First-principles data

Formula	Space group	System	Functional	Remark	Result
Se2Te	#166	Li interstitial (Li_{i}), in the growth that favours it most	r2SCAN+rVV10 with HSE06 band edges	-	formation energy at the VBM for charge state +1 -0.06 eV; formation energy at the VBM for charge state 0 0.35 eV
BeCd3S4	#121	S on the Cd site (S_{Cd}), site 2a at 0 0 0, in the growth that favours it most	r2SCAN with HSE06 band edges	further charges may be stable	formation energy at the VBM for charge state +4 0.88 eV; formation energy at the VBM for charge state +3 0.43 eV; formation energy at the VBM for charge state +2 0.81 eV; formation energy at the VBM for charge state +1 1.03 eV; formation energy at the VBM for charge state 0 1.71 eV; formation energy at the VBM for charge state -1 3.58 eV
beta-Mo2O8RbSm	-	substitutional Zr impurity at the Sm site (Zr_{Sm}), in the growth that favours it most	r2SCAN with HSE06 band edges	further charges may be stable	formation energy at the VBM for charge state +1 -2.94 eV; formation energy at the VBM for charge state 0 1.33 eV
strontium tungsten oxide	#125	H interstitial (H_{i}), in the growth that favours it most	r2SCAN with HSE06 band edges	-	formation energy at the VBM for charge state +1 -1.96 eV; formation energy at the VBM for charge state 0 2.25 eV; formation energy at the VBM for charge state -1 6.14 eV